DFT results

[r²SCAN] (010) Ni5N surface (space group Cmmm, #65) (remark: on (010), O next to Ni, H to N): DFT-r2SCAN reaction barrier for H2O dissociation starting from the free molecule and clean surface = 0.68 eV, ΔE‡_diss(H2O*, r²SCAN) = 0.88 eV, r²SCAN transition state energy for dissociative chemisorption of H2O = 0.68 eV, r²SCAN co-adsorption energy of adjacent H2O fragments = 0.48 eV
[r²SCAN] (110) Fe8Ni surface (space group I4/mmm, #139) (remark: on the Fe side of (110), with the saddle 0.04 eV below the gas): DFT-r2SCAN reaction barrier for H2O dissociation starting from the free molecule and clean surface = 0.00 eV